formula	space group	system	functional	tensile surface stress averaged over directions [N/m]
Ag2Zn	I4/mmm, tetragonal	(103) surface, top layer Ag2Zn, then Ag2Zn	DFT-r2SCAN	1.7